Computed values

| formula | space group | system | theory | remark | result |
|---|---|---|---|---|---|
| hexagonal NaBaPdH3 | P63/mmc, #194 | p-type transport | HSE06 with spin–orbit coupling | - | Seebeck coefficient (1e+18 cm⁻³ doping, 600 K) 648 μV K⁻¹; Seebeck coefficient (1e+19 cm⁻³ doping, 600 K) 450 μV K⁻¹; Seebeck coefficient (1e+20 cm⁻³ doping, 600 K) 255 μV K⁻¹; Seebeck coefficient (1e+21 cm⁻³ doping, 600 K) 88 μV K⁻¹ |
| orthorhombic La3Ag2Sn | Cmmm, #65 | La_i migration, path: the easiest | r2SCAN on a learned potential's paths | - | migration barrier Em 0.58 eV |
| F-terminated diamond(001) covered by Y2Au | - | - | r²SCAN | - | interfacial energy σ -3.15 J m⁻² |
| monoclinic AgAuS4 | P2/c, #13 | T = 300 K | r²SCAN | - | lattice thermal conductivity κL of an individual 100 nm crystallite along the a axis 1.4 W m⁻¹ K⁻¹; lattice thermal conductivity along the b axis within a single 100 nm grain 0.64 W m⁻¹ K⁻¹; lattice contribution to the thermal conductivity along c within one grain of size 100 nm 2.1 W m⁻¹ K⁻¹ |
| monoclinic PbBrCl5 | C2/c, #15 | - | r2SCAN+rVV10 | - | average volume per atom 39.0 Å³ per atom |
| NaMnBr4 | C2/c | - | r2SCAN+U+rVV10 | - | hole density-of-states effective mass 5.8 mₑ; effective density of states in the valence band at 300 K 3.5e+20 cm⁻³; splitting between the top valence band and the next same-spin band 0.00 eV |
| Ag2Mn2GeS6 | C2/m | - | r²SCAN | - | square root of the a-axis mean-square displacement of Ag at 298 K 0.199 Å; root-mean-square displacement of silver atoms along b at 298 K 0.242 Å; r.m.s. amplitude of thermal vibration of Ag along the c-axis at T = 298 K 0.115 Å; square root of the a-axis mean-square displacement of Mn at 298 K 0.108 Å; root-mean-square displacement of manganese atoms along b at 298 K 0.085 Å; r.m.s. amplitude of thermal vibration of Mn along the c-axis at T = 298 K 0.123 Å |
| triclinic C28H22N2Nd2O18 | P-1, #2 | - | r2SCAN+rVV10 | 4f levels left out | energy above the ground-state hull 172 meV per atom; ρ_calc 2.27 g cm⁻³ |